compound  symmetry  theory  result
Bi2Pb2Ca  Cmcm  r2SCAN meta-GGA  ΔEf -0.34 eV atom⁻¹
SnGa2O4  Ama2  r2SCAN meta-GGA  Vzz(Ga) 3.78 ×10²¹ V/m²; gallium electric field gradient (EFG) asymmetry parameter 1; Ga quadrupolar coupling constant CQ (absolute value) 15.6 MHz; max. NQR freq. (Ga) 9.01 MHz; Vzz(Sn) -26.9 ×10²¹ V/m²; tin electric field gradient (EFG) asymmetry parameter 0.14